First-principles data

## Ca2RhCu (Amm2)
r²SCAN results
Ca 3d projected DOS at the Fermi level (states/eV per Ca atom): 0.24
Rh 4d projected DOS at the Fermi level (states/eV per Rh atom): 0.37
Cu 3d projected DOS at the Fermi level (states/eV per Cu atom): 0.089

## Bi4Rh6Mg (P-6m2, No. 187)
r²SCAN results
Rh 4d projected DOS at the Fermi level (states/eV per Rh atom): 0.69
Bi 6s projected DOS at the Fermi level (states/eV per Bi atom): 0.072
Bi 6p projected DOS at the Fermi level (states/eV per Bi atom): 0.31

## AuPd7Sb2 (I4/mmm, No. 139)
r²SCAN results
Pd 4d projected DOS at the Fermi level (states/eV per Pd atom): 0.25
Au 5d projected DOS at the Fermi level (states/eV per Au atom): 0.20
Sb 5s projected DOS at the Fermi level (states/eV per Sb atom): 0.059
Sb 5p projected DOS at the Fermi level (states/eV per Sb atom): 0.42

## Ta2Nb10RuAu3 (Pmmm)
r²SCAN results
Ta 5d projected DOS at the Fermi level (states/eV per Ta atom): 1.14
Nb 4d projected DOS at the Fermi level (states/eV per Nb atom): 1.32
Ru 4d projected DOS at the Fermi level (states/eV per Ru atom): 0.40
Au 5d projected DOS at the Fermi level (states/eV per Au atom): 0.29